Computed values

When the cadmium mercury magnesium selenide CdHg3MgSe5 (#44) is calculated with DFT (r2SCAN), the atomic volume is 28.8 Å3/atom.

We ran DFT (r2SCAN) on amorphous Mo7Co3 (remark: a learned potential made the glass; some cells are partly ordered; this method failed its lab check) and found that its lattice thermal conductivity at room temperature is 0.79 W m-1 K-1.

We ran DFT (r2SCAN) on the scandium copper germanide Sc3Cu2Ge4 (#12) and found that its optical dielectric constant (real part, 633 nm) is 7.2 and its imaginary part of the dielectric constant at a wavelength of 633 nm is 22.

When the Pt-Pd-Cu compound PtPd2Cu (#123) is calculated with hybrid DFT (HSE06), the calculated band gap is 0.00 eV.

When tetragonal TiAl(110)/tetragonal LaCuOSe(102) is calculated with r2SCAN+rVV10, the shortest nearest-neighbour distance across the interface is 1.92 angstrom and the potential step due to the interface dipole is 1.03 eV.

When the strontium zinc bismuth phosphide Sr2ZnBiP (#36) is calculated with r2SCAN+rVV10, the E_form is -0.96 eV/atom.

When CaRh3GeSi (#187) is calculated with DFT (r2SCAN), the E_form is -0.86 eV/atom.

When electrons in C10H12O14Y2 (#2) is calculated with HSE06 + SOC (remark: The electrons are so heavy that they may hop rather than move in bands, which the calculation assumes), the S (900 K, doping 1e+18 cm⁻³) is -747 μV K⁻¹, the S (900 K, doping 1e+19 cm⁻³) is -548 μV K⁻¹ and the S (900 K, doping 1e+20 cm⁻³) is -348 μV K⁻¹.